Simulation summary

LaSc4Al5 (P4/mmm)
functional: r2SCAN
ε_2^inter(0.5 eV): 28
ε_2^inter(0.75 eV): 32
ε_2^inter(1 eV): 33
ε_2^inter(1.25 eV): 34
ε_2^inter(1.5 eV): 33
ε_2^inter(2 eV): 26

BaFe₂P₂ (I4/mmm)
functional: r2SCAN
ε_2^inter(0.5 eV): 13
ε_2^inter(0.75 eV): 8.5
ε_2^inter(1 eV): 8.2
ε_2^inter(1.25 eV): 15
ε_2^inter(1.5 eV): 17
ε_2^inter(2 eV): 18

Sr2RhPdGa4 (Amm2)
functional: r2SCAN
ε_2^inter(3 eV): 8.1
ε_2^inter(5 eV): 4.6

CaLa₂Cu₄Si₄ (Immm)
functional: r2SCAN
ε_2^inter(3 eV): 11
ε_2^inter(5 eV): 8.2